Calculations on orthorhombic CuAgAl2 [No. 63] with r2SCAN yield a Cu 3d contribution to N(E_F) in states per eV per Cu atom of 0.085, an Ag 4d contribution to N(E_F) in states per eV per Ag atom of 0.063 and an Al 3p contribution to N(E_F) in states per eV per Al atom of 0.18.
With r2SCAN, we obtain for tetragonal SrAu4GaAl8 [No. 99] a Sr 4d contribution to N(E_F) in states per eV per Sr atom of 0.33, an Au 5d contribution to N(E_F) in states per eV per Au atom of 0.061, a Ga 4s contribution to N(E_F) in states per eV per Ga atom of 0.027, a Ga 4p contribution to N(E_F) in states per eV per Ga atom of 0.36 and an Al 3p contribution to N(E_F) in states per eV per Al atom of 0.31.
With r2SCAN, we obtain for monoclinic Mg4Pt2Ga3 [No. 12] a Pt 5d contribution to N(E_F) in states per eV per Pt atom of 0.16, a Ga 4s contribution to N(E_F) in states per eV per Ga atom of 0.044 and a Ga 4p contribution to N(E_F) in states per eV per Ga atom of 0.41.
Calculations on Ba3Au2Al2 [Immm] with r2SCAN yield a Ba 5d contribution to N(E_F) in states per eV per Ba atom of 0.81, an Au 5d contribution to N(E_F) in states per eV per Au atom of 0.056 and an Al 3p contribution to N(E_F) in states per eV per Al atom of 0.54.